DFT results

At the PBEsol + SOC level, tantalum monoxide (Pm3̄m) shows an intraband plasma frequency Ω_p of 5.3 eV, an rms Fermi velocity of 0.65 ×10⁶ m/s, a logarithmic average phonon frequency ω_log of 22 meV, an Allen–Dynes root-mean-square phonon frequency ω_2 of 30 meV, a product λ⟨ω²⟩ of electron-phonon coupling strength and mean-square phonon energy of 430 meV² and an energy below which phonons contribute 50% of the EPC constant λ of 18 meV.